Q: What does PBEsol give for V2RhCoGe2 [Pmn21]?
A: The cell volume V (Z = 2) is 159.1 Å³.

Q: What does r2SCAN+U give for Ac2MoSbO8 [P-1]?
A: The cell volume V is 193.1 Å³ and the number of atoms in the cell is 12.

Task: estimate the HSEsol result for Li2MgGeTe4 [I-4].
Answer: cell volume V 487.5 Å³ and number of atoms in the cell 16

Q: What does r2SCAN+rVV10 give for BiIn2O3F3 [Pnma]?
A: The cell volume V (36 atoms) is 511.6 Å³.

Task: estimate the optB88-vdW result for HfTiIr2 [Imma].
Answer: cell volume V 261.6 Å³ and number of formula units Z 4

Task: estimate the PBEsol result for CrB-type tantalum monoboride.
Answer: cell volume V 88.96 Å³ and number of formula units Z 4

Q: What does r2SCAN give for Ga4Al2BAs7 [R3m]?
A: The cell volume V (hexagonal axes, 42 atoms) is 904.3 Å³ and the volume per atom is 21.53 Å³.

Q: What does Tersoff (force field) give for GeSi2 [Cm]?
A: The cell volume V is 500.4 Å³ and the number of formula units Z is 8.

Task: estimate the PBEsol result for InSbNb2O8 [C2].
Answer: cell volume V 286.8 Å³ and number of formula units Z 2

Q: What does r2SCAN give for K3AsO3 [P213]?
A: The cell volume V (28 atoms) is 542.4 Å³.

Q: What does r2SCAN give for LaAcF6 [Pm-3]?
A: The cell volume V (Z = 1) is 104.2 Å³ and the volume per atom is 13.03 Å³.

Q: What does MACE-MPA-0 (machine-learned potential) give for TaCo [Pm-3m] (remark: not the ground state)?
A: The cell volume V is 28.66 Å³ and the number of atoms in the cell is 2.